Computed values

Q: What does DFT (LDA) give for neutral V$_{\mathrm{Ir}}$ in Ba$_{2}$IrMnO$_{6}$ (space group Fm-3m) (relative to the pure elements, supercell of 40 atoms) (remark: doubtful: it includes the strain energy of another functional's geometry)?
A: The formation energy is 2.4 eV.

Task: estimate the DFT-r2SCAN result for neutral Ta$_{\mathrm{i}}$ in RbTaP$_{2}$O$_{8}$ (space group C2/m) (relative to the pure elements, supercell of 36 atoms).
Answer: formation energy 4.7 eV

Task: estimate the r2SCAN+SOC result for a neutral Sc vacancy (next to 8 Pd and 6 Sc) in Sc4IrPd3 (space group P4/mmm) (32-atom cell, from the pure elements) (remark: doubtful: it includes the strain energy of another functional's geometry).
Answer: formation energy 2.4 eV

Task: estimate the WC result for neutral V$_{\mathrm{Ni}}$ (13-fold site) in PtNi$_{3}$Si$_{2}$ (space group P4mm) (relative to the pure elements, supercell of 24 atoms) (remark: doubtful: it includes the strain energy of another functional's geometry).
Answer: formation energy 1.2 eV

Task: estimate the DFT (LDA) result for a neutral Pb-on-S antisite (site 3 of 3) in Pb8S5SeTe2 (space group P2/m) (32-atom cell, from the pure elements) (remark: doubtful: it includes the strain energy of another functional's geometry).
Answer: formation energy 2.9 eV

Q: What does PET-MAD-S 1.6 (machine-learned potential) give for a neutral Ir interstitial in CaTi2Ir2 (space group I4/mmm) (25-atom cell, from the pure elements)?
A: The formation energy is 0.7 eV.

Task: estimate the MACE-MPA-0 (machine-learned potential) result for a neutral Zr vacancy (site 2 of 3) in Hf5Zr3C8 (space group P3m1) (48-atom cell, from the pure elements).
Answer: formation energy 7.3 eV

Task: estimate the DFT-r2SCAN result for neutral V$_{\mathrm{Er}}$ in ErSF (space group P4/nmm) (at the Er-rich extreme).
Answer: formation energy 9.5 eV

Q: What does DFT-r2SCAN give for neutral V$_{\mathrm{Se}}$ in Li$_{8}$Sr$_{2}$Al$_{2}$Sb$_{2}$Se$_{5}$ (space group R-3m) (at the Se-rich extreme)?
A: The formation energy is 5.1 eV.

Q: What does DFT-HSE06 give for neutral V$_{\mathrm{Pt}}$ (5-fold site) in Sr$_{2}$Pt$_{3}$AuGe$_{4}$ (space group P-4m2) (relative to the pure elements, supercell of 30 atoms) (remark: doubtful: it includes the strain energy of another functional's geometry)?
A: The formation energy is 2.6 eV.

Task: estimate the DFT-r2SCAN result for a neutral Ag vacancy in Ag3AsSe4 (space group I-42m) (Ag-rich).
Answer: formation energy 0.6 eV

Q: What does DFT-r2SCAN give for neutral Vac$_{\mathrm{C}}$ in Ta$_{2}$VC$_{3}$ (space group C2/m) (at the C-rich extreme)?
A: The formation energy is 0.1 eV.

Q: What does DFT-PBEsol give for neutral H$_{\mathrm{i}}$ in Cd$_{4}$HgTe$_{5}$ (space group Cm) (relative to the pure elements, supercell of 30 atoms) (remark: doubtful)?
A: The formation energy is 1.3 eV.

Q: What does BEEF-vdW give for neutral V$_{\mathrm{N}}$ (next to 3 Ge and 1 Si) in HfGe$_{3}$Si$_{2}$N$_{8}$ (space group R3m) (relative to the pure elements, supercell of 28 atoms) (remark: doubtful: it includes the strain energy of another functional's geometry)?
A: The formation energy is 3.3 eV.

Q: What does optPBE-vdW give for a neutral Na vacancy (10-fold site) in Na4CdAs2 (space group R-3m) (28-atom cell, from the pure elements) (remark: doubtful: it includes the strain energy of another functional's geometry)?
A: The formation energy is 1.7 eV.

Q: What does DFT-PBEsol give for neutral V$_{\mathrm{Zn}}$ (next to 10 Ag) in LaAg$_{9}$Zn$_{3}$ (space group P-1) (relative to the pure elements, supercell of 26 atoms)?
A: The formation energy is 1.1 eV.